First-principles data

When orthorhombic Cs1 Cu1 La2 S3 Se1 [#63] is calculated with r2SCAN+rVV10, the principal EFG component V_zz at the Se site is 11.5 ×10²¹ V/m² and the selenium electric field gradient (EFG) asymmetry parameter is 0.76.

We ran r2SCAN+rVV10 on 1T-HfSe2 [#164] and found that its principal EFG component V_zz at the Hf site is -5.24 ×10²¹ V/m², its hafnium electric field gradient (EFG) asymmetry parameter is 0.00, its magnitude of C_Q(Hf) is 427 MHz, its highest ν_NQR(Hf) is 91.5 MHz, its principal EFG component V_zz at the Se site is -0.38 ×10²¹ V/m² and its selenium electric field gradient (EFG) asymmetry parameter is 0.00.

We ran r2SCAN+rVV10 on hexagonal Br9 Cs3 In2 [#194] and found that its principal EFG component V_zz at the In site is 4.44 ×10²¹ V/m², its indium electric field gradient (EFG) asymmetry parameter is 0.00, its magnitude of C_Q(In) is 83.0 MHz and its highest ν_NQR(In) is 13.8 MHz.

When tetragonal In2 Ni1 Rh4 Zn1 [#123] is calculated with DFT-r2SCAN, the principal EFG component V_zz at the Ni site is 2.05 ×10²¹ V/m², the nickel electric field gradient (EFG) asymmetry parameter is 0.00, the magnitude of C_Q(Ni) is 8.02 MHz, the highest ν_NQR(Ni) is 4.01 MHz, the principal EFG component V_zz at the Rh site is 1.43 ×10²¹ V/m² and the rhodium electric field gradient (EFG) asymmetry parameter is 0.47.

We ran r2SCAN+U on trigonal Ba3 Fe2 O9 Y1 [#164] and found that its principal EFG component V_zz at the Y site is -1.65 ×10²¹ V/m², its yttrium electric field gradient (EFG) asymmetry parameter is 0.00, its principal EFG component V_zz at the Fe site is 0.80 ×10²¹ V/m² and its iron electric field gradient (EFG) asymmetry parameter is 0.00.

We ran DFT-r2SCAN on rhombohedral Au2 Cu2 Zn3 [#166] and found that its principal EFG component V_zz at the Cu site is 1.65 ×10²¹ V/m², its copper electric field gradient (EFG) asymmetry parameter is 0.00, its magnitude of C_Q(Cu) is 8.80 MHz and its highest ν_NQR(Cu) is 4.40 MHz.

We ran r2SCAN+rVV10 on trigonal Se6 Ta1 Ti2 [#162] and found that its principal EFG component V_zz at the Ti site is -3.02 ×10²¹ V/m², its titanium electric field gradient (EFG) asymmetry parameter is 0.00, its magnitude of C_Q(Ti) is 18.0 MHz, its highest ν_NQR(Ti) is 3.86 MHz, its principal EFG component V_zz at the Ta site is -13.4 ×10²¹ V/m² and its tantalum electric field gradient (EFG) asymmetry parameter is 0.00.

We ran DFT-r2SCAN on YVRh2Bi2 [Pmn21] and found that its principal EFG component V_zz at the Y site is 1.53 ×10²¹ V/m², its yttrium electric field gradient (EFG) asymmetry parameter is 0.98, its principal EFG component V_zz at the V site is -1.16 ×10²¹ V/m², its vanadium electric field gradient (EFG) asymmetry parameter is 0.70, its magnitude of C_Q(V) is 1.45 MHz and its highest ν_NQR(V) is 0.295 MHz.